First-principles data

compound & space group & case & method & remark & result \\
\hline
orthorhombic Cs$_{2}$Te$_{2}$ & Pbam & Se$_\text{Te}$ & r2SCAN+rVV10 with HSE06 band edges & - & trap level E$_{t}$ − E$_{v}$ (0/1-) 1.54 eV; trap depth E$_{c}$ − E$_{t}$ (0/1-) 0.29 eV; trap level E$_{t}$ − E$_{v}$ (1-/2-) 1.75 eV; trap depth E$_{c}$ − E$_{t}$ (1-/2-) 0.08 eV \\
monoclinic Mo$_{4}$O$_{11}$F & Pc & gap: HSE06, wavelength: 281, period: 113, width: 34, height: 170 & r2SCAN+U with the gap of HSE06, with independent particles & - & film refractive index at 281 nm 2.88; k (film, λ = 281 nm) 1.34 \\
Au2AgZn & R-3m & - & DFT (PBEsol) & - & room-temperature resistivity 5.3 μΩ cm \\
orthorhombic LaY$_{2}$S$_{4}$ & Cmcm & - & r2SCAN meta-GGA & - & elastic stiffness C11 148 GPa; elastic stiffness C12 58.6 GPa; elastic stiffness C13 47.6 GPa; elastic stiffness C22 117 GPa; elastic stiffness C23 57.1 GPa; elastic stiffness C33 117 GPa \\
Li3BiS4 & I-42m & - & r2SCAN meta-GGA & - & lowest zone-centre optic mode frequency (negative when imaginary) 96.94 cm^-1 \\
orthorhombic Si$_{2}$CN$_{4}$(100) deposited on orthorhombic PbO(100) & - & - & r2SCAN+rVV10 with HSE06 band edges & - & valence band offset E$_{v}$(Si$_{2}$CN$_{4}$) − E$_{v}$(PbO) -1.62 eV; conduction band offset E$_{c}$(Si$_{2}$CN$_{4}$) − E$_{c}$(PbO) 1.25 eV \\
trigonal BaPtSeO$_{6}$ & P312 & - & r2SCAN+D3(BJ) & - & volume 14.3 Å³/atom \\
orthorhombic VIr$_{5}$ & Cmmm & - & DFT-LDA & doubtful: it includes the strain energy of another functional's geometry & enthalpy of formation -0.32 eV/atom \\
monoclinic CuAsO$_{4}$ & C2/m & - & r2SCAN+rVV10 and r2SCAN & - & α$_{h}$ 2.21; E$_{bind}$ of the hole polaron 146 meV; hole polaron effective mass 6.2 m_0; effective longitudinal optical phonon frequency 64 meV \\
monoclinic LiSrC$_{3}$O$_{3}$N$_{3}$ & C2/c & - & r2SCAN+SOC & - & bandgap (r2SCAN, SOC included) 4.73 eV \\
monoclinic ordered Na$_{1.5}$Li$_{0.5}$HfTe$_{3}$ & C2/m & - & r2SCAN+rVV10 & - & Hf NQCC (absolute value) 207 MHz; highest Hf NQR frequency 44.3 MHz \\
orthorhombic manganese(IV) fluoride & Cmce & - & r2SCAN+U+rVV10 & - & energy above the hull (EAH) 55 meV/atom; mass density 3.90 g/cm³ \\